Sc2GeO5 (C2/c) | r2SCAN meta-GGA | percentage of the positive CTE contribution offset by negative-Grüneisen modes at 300 K (r2SCAN) 8 % | mean linear thermal expansion coefficient at 300 K within the full quasi-harmonic approximation (r2SCAN) 4.2 ppm/K
LiMgP (P-43m) | r2SCAN meta-GGA | percentage of the positive CTE contribution offset by negative-Grüneisen modes at 300 K (r2SCAN) 0.00 % | mean linear thermal expansion coefficient at 300 K within the full quasi-harmonic approximation (r2SCAN) 18.2 ppm/K